Crystal  Symmetry  Functional  Formation energy [eV/atom]
NaMn2Br6  C2  r²SCAN  -1.15